Simulation summary

At the r2SCAN level, Na1 Sb1 Sn1 Zn1 (#19) shows a net magnetic moment of 0.00 μB per formula unit. At the r2SCAN level, Ag3 Ir2 Li1 O6 (#12) shows a net magnetic moment of 1.99 μB per formula unit. At the r2SCAN level, Cu2 Eu3 Se4 (#166) (remark: the magnetic order is undecided) shows a net magnetic moment of 21.00 μB per formula unit. According to r2SCAN, O12 Ru2 Y5 (#12) has a net magnetic moment of 0.00 μB per formula unit. At the r2SCAN level, Cu1 Li1 Te1 (#120) shows a net magnetic moment of 0.00 μB per formula unit. According to r2SCAN+rVV10, Au1 K2 Zn1 (#160) has a net magnetic moment of 0.00 μB per formula unit. According to r2SCAN, Bi2 La2 O7 (#227) (remark: the magnetic order is undecided) has a net magnetic moment of 0.39 μB per formula unit. According to r2SCAN+rVV10, Cs2HgMnCl6 (Fm-3m) has a net magnetic moment of 0.00 μB per formula unit. According to r2SCAN, Mg2Pt (Fm-3m) has a net magnetic moment of 0.00 μB per formula unit. At the r2SCAN level, Al1 Cr4 (#87) shows a net magnetic moment of 0.00 μB per formula unit. At the r2SCAN level, Al1 B4 Li1 (#191) shows a net magnetic moment of 0.00 μB per formula unit. According to r2SCAN+rVV10, Pd2 Te2 Ti1 (#122) has a net magnetic moment of 0.00 μB per formula unit. At the HLE17 level, F6 Fe1 W1 (#225) (remark: another spin order may be lower) shows a net magnetic moment of 2.0 μB per formula unit. According to r2SCAN+U+rVV10, ilmenite-type MgMnO₃ has a net magnetic moment of 3.0 μB per formula unit. According to revTPSS, Bi1 Co3 In1 S2 (#166) (remark: another spin order may be lower) has a net magnetic moment of 0.97 μB per formula unit. At the r2SCAN level, Fe1 Ga1 Ru2 (#123) shows a net magnetic moment of 0.00 μB per formula unit. According to rev-vdW-DF2, Cl1 Ga1 Te1 (#58) has a net magnetic moment of 0.00 μB per formula unit. According to r2SCAN, Mn3 Si4 (#139) has a net magnetic moment of 0.81 μB per formula unit. According to r2SCAN, B4 Bi1 In3 O12 (#167) has a net magnetic moment of 0.00 μB per formula unit. At the r2SCAN level, Fe3 Si5 Tb2 (#128) (remark: 4f moments left out) shows a net magnetic moment of 0.00 μB per formula unit. According to r2SCAN, Cs3Mg2Cl7 (I4/mmm) has a net magnetic moment of 0.00 μB per formula unit. At the r2SCAN level, C5 Ta6 (#151) shows a net magnetic moment of 0.00 μB per formula unit. According to r2SCAN, NdAsO4 (I41/a) (remark: other calculations of this phase find no net moment) has a net magnetic moment of 3.0 μB per formula unit. According to B3LYP, Ba15 O48 Pb1 Sn15 Th1 (#1) has a net magnetic moment of 0.00 μB per formula unit.